## tetragonal Ag₄Ba₂Ge₃In (space group P4̄m2)
MS-B86bl results
unit cell volume: 237.7 Å³
number of atoms in the cell: 10